When LuNiC2 (P4/nmm) is calculated with r2SCAN, the unit cell volume (8 atoms) is 86.89 Å³.

When monoclinic Pb2SnHg3As3Sb3 (Cm) is calculated with r2SCAN, the unit cell volume (Z = 2) is 785.1 Å³ and the volume per atom is 32.71 Å³.

We ran PBEsol on tetragonal titanium cobalt nickel germanide TiCoNi2Ge2 (P4mm) and found that its unit cell volume is 77.37 Å³ and its number of atoms in the cell is 6.

We ran GFN1-xTB (tight binding) on eta-Ti3N2 (R-3m) and found that its unit cell volume (hexagonal axes) is 163.2 Å³, its number of formula units Z is 3 and its volume per atom is 10.88 Å³.

We ran PBEsol on hexagonal Pt6GeSi2 (P-6) and found that its unit cell volume (Z = 1) is 131.7 Å³.

When monoclinic aluminum gallium chloride AlGaCl6 (C2) is calculated with PBE+D4, the unit cell volume is 363.1 Å³ and the number of formula units Z is 2.

We ran MACE-MPA-0 (machine-learned potential) on orthorhombic Nb6TaMo4Ti intermetallic (Immm) and found that its unit cell volume (Z = 2) is 410.5 Å³.

When GeSiO4 (C2221) is calculated with r2SCAN, the unit cell volume is 735.3 Å³ and the number of formula units Z is 8.

We ran BLYP on rhombohedral LaCoCu2 intermetallic (R3m) and found that its unit cell volume (hexagonal axes, 12 atoms) is 233.5 Å³ and its volume per atom is 19.46 Å³.

We ran r²SCAN+rVV10 on monoclinic HgGe4I8 (C2/m) and found that its unit cell volume is 1083 Å³ and its number of atoms in the cell is 26.

When monoclinic cadmium metavanadate (CdV2O6) (C2/m) is calculated with SevenNet-0 (machine-learned potential), the unit cell volume (18 atoms) is 265.2 Å³.

When hexagonal scandium gallium nitride Sc3GaN (P63/mmc) is calculated with HSE12s, the unit cell volume is 173.4 Å³, the number of atoms in the cell is 10 and the volume per atom is 17.34 Å³.

We ran PBE on trigonal MgAg5 intermetallic (P-3m1) and found that its unit cell volume (6 atoms) is 109.0 Å³ and its volume per atom is 18.17 Å³.

We ran PBEsol on rhombohedral lanthanum aluminum oxide and found that its unit cell volume (hexagonal axes, 30 atoms) is 324.9 Å³ and its volume per atom is 10.83 Å³.

We ran PBEsol on orthorhombic In4Cu2SbAsTe4 (C222) and found that its unit cell volume is 724.4 Å³ and its number of formula units Z is 2.

We ran PBE+D3(BJ) on H2TaNbS6 (R3) and found that its unit cell volume (hexagonal axes, 30 atoms) is 481.7 Å³ and its volume per atom is 16.06 Å³.